DFT results

[r2SCAN with HSE06 band edges] cubic hafnium(IV) nitride, N interstitial: (+/0) defect level above the top of the valence band = 0.55 eV, (+/0) defect level below the bottom of the conduction band = 1.40 eV, (0/-) defect level above the top of the valence band = 0.65 eV, (0/-) defect level below the bottom of the conduction band = 1.30 eV